## tetragonal Hg1 Pd6 Zn1 [P4/mmm, No. 123]
r2SCAN results
total magnetic moment: 0.00 μB per formula unit

## tetragonal Al2 Co1 Rh2 [I4/mmm, No. 139]
TASK results
remark: another spin order may be lower
total magnetic moment: 2.76 μB per formula unit

## Ba8Pd8O23 [P-1]
r2SCAN results
remark: the magnetic order is undecided
total magnetic moment: 0.00 μB per formula unit

## orthorhombic Ba3 Cu6 La3 O14 [Fmm2, No. 42]
r2SCAN results
total magnetic moment: 0.00 μB per formula unit

## Hg3Bi4Sb2 [P-1]
r2SCAN+rVV10 results
total magnetic moment: 0.00 μB per formula unit

## monoclinic Li1 S1 Se1 V1 [Cm, No. 8]
PBEsol results
total magnetic moment: 0.00 μB per formula unit

## orthorhombic Ag1 Nb1 Rb2 S4 [Pccm, No. 49]
r2SCAN+rVV10 results
total magnetic moment: 0.00 μB per formula unit

## monoclinic sodium hydrogen selenide (NaHSe) [P21/m, No. 11]
rev-vdW-DF2 results
total magnetic moment: 0.00 μB per formula unit

## tetragonal Fe5 Mn1 Pt2 [I4/mmm, No. 139]
WC results
remark: another spin order may be lower
total magnetic moment: 16.18 μB per formula unit

## hexagonal Ca1 Ge1 Mn1 [P-62m, No. 189]
r2SCAN results
remark: the magnetic order is undecided
total magnetic moment: 0.00 μB per formula unit

## monoclinic Mg1 O20 V8 [Pm, No. 6]
r2SCAN+rVV10 results
total magnetic moment: 2.00 μB per formula unit

## 1T-Li2NiO2
EV93 results
remark: other calculations of this phase find no net moment
total magnetic moment: 2.0 μB per formula unit

## triclinic CuC3H6S3I [P-1, No. 2]
r2SCAN+rVV10 results
total magnetic moment: 0.00 μB per formula unit

## monoclinic Ca5 Mn1 P4 [Cm, No. 8]
PBEsol results
remark: not the ground state
total magnetic moment: 5.0 μB per formula unit

## hexagonal Be1 Cd3 S4 [P63mc, No. 186]
r2SCAN+rVV10 results
total magnetic moment: 0.00 μB per formula unit

## rhombohedral Se5 Sn3 [R-3m, No. 166]
r2SCAN+rVV10 results
total magnetic moment: 0.00 μB per formula unit

## trigonal As2 Ge1 Sb2 Te4 [P3m1, No. 156]
vdW-DF3-opt2 results
total magnetic moment: 0.00 μB per formula unit

## triclinic Mn2 O4 Sr1 [P-1, No. 2]
r2SCAN+U+rVV10 results
total magnetic moment: 0.00 μB per formula unit

## orthorhombic Al1 B4 Fe2 Mn2 [Immm, No. 71]
PBEsol results
total magnetic moment: 5.26 μB per formula unit

## cubic Al1 Mo4 Se8 [F-43m, No. 216]
r2SCAN results
total magnetic moment: 1.00 μB per formula unit

## trigonal Pt2 Re2 S7 Se1 [P3m1, No. 156]
r2SCAN results
remark: another spin order may be lower
total magnetic moment: 0.84 μB per formula unit

## monoclinic Be1 Li2 O4 Ti1 [Pc, No. 7]
r2SCAN results
total magnetic moment: 0.00 μB per formula unit

## rhombohedral Co15 La2 Mn2 [R-3m, No. 166]
r2SCAN results
total magnetic moment: 31.57 μB per formula unit

## orthorhombic Al4 Ni1 Y1 [Cmcm, No. 63]
r2SCAN results
total magnetic moment: 0.00 μB per formula unit

## orthorhombic Mo1 N6 Nb3 [Pmc21, No. 26]
r2SCAN results
total magnetic moment: 0.00 μB per formula unit

## CeOs2B2 [Fddd]
r2SCAN results
total magnetic moment: 0.47 μB per formula unit

## orthorhombic Al2 Co1 Ir2 Ti2 V1 [I222, No. 23]
r2SCAN results
remark: another spin order may be lower
total magnetic moment: 3.99 μB per formula unit

## tetragonal Ga2 In1 Os1 [P42/mnm, No. 136]
r2SCAN results
total magnetic moment: 0.00 μB per formula unit

## hexagonal Br1 Cd1 H1 Se1 [P63mc, No. 186]
r2SCAN+rVV10 results
total magnetic moment: 0.00 μB per formula unit

## rhombohedral Ba7 Co3 Fe1 La1 Mo4 O24 [R3m, No. 160]
r2SCAN results
total magnetic moment: 12.0 μB per formula unit

## rhombohedral Ge15 O56 Sc16 Sn1 [R-3m, No. 166]
r2SCAN results
total magnetic moment: 0.00 μB per formula unit

## YNi2P2 [I4/mmm]
r2SCAN results
total magnetic moment: 0.00 μB per formula unit